First-principles data

Ca2PI in #166 by r²SCAN → total magnetic moment 0.00 μB per formula unit
Ba3Cr2O7 in #2 by r2SCAN+U → total magnetic moment 0.00 μB/formula unit